crystal; space group; functional; result
HfMg2NbO6; P4/mmm; r2SCAN meta-GGA; cell volume (10 atoms) 129.4 Å³
Nb2Sn2S5Se3; Cm; r2SCAN+rVV10; "unit cell volume 567.3 Å³; number of atoms in the cell 24"
BaIrGe3; I4mm; r2SCAN meta-GGA; "unit cell volume 213.2 Å³; number of formula units Z 2"
LiBeAl3Si33C36; Cm; r2SCAN meta-GGA; cell volume V (148 atoms) 1523 Å³
CoPd2Sn3Y3; P-62m; r2SCAN meta-GGA; "unit cell volume (Z = 1) 188.0 Å³; volume per atom 20.89 Å³"
Se3SnSr2; C2/m; r2SCAN+rVV10; "unit cell volume 708.5 Å³; number of atoms in the cell 24"
Ba2IN; P-3m1; r2SCAN+rVV10; "volume of the conventional unit cell 122.5 Å³; number of formula units Z 1"
CaZn2; Imma; r2SCAN meta-GGA; "volume of the conventional unit cell 247.3 Å³; number of atoms in the cell 12"
In4Sb3Bi; P-4m2; SevenNet-0+D3(BJ) (machine-learned potential); unit cell volume (Z = 1) 287.1 Å³
AsTiZr; P4/nmm; DFT (PBE); "unit-cell volume 106.7 Å³; number of atoms in the cell 6"
orthorhombic AgAlO2; -; r2SCAN meta-GGA; "cell volume V 203.7 Å³; number of formula units Z 4"
K2LiInP2; Ibam; r2SCAN+rVV10; unit cell volume (Z = 4) 594.2 Å³
rhombohedral MoSe2; -; r2SCAN meta-GGA; cell volume V (hexagonal axes, Z = 3) 195.8 Å³
CoNb4Ni3Si4; Pm; MACE-MPA-0 (machine-learned potential); "unit-cell volume 163.2 Å³; number of formula units Z 1; volume per atom 13.60 Å³"
CdCu2O4Sn; P312; DFT (PBEsol); "unit cell volume 331.8 Å³; number of atoms in the cell 24"
GeSi3; P-4m2; HSE06 hybrid DFT; "conventional cell volume 82.92 Å³; number of formula units Z 1; volume per atom 20.73 Å³"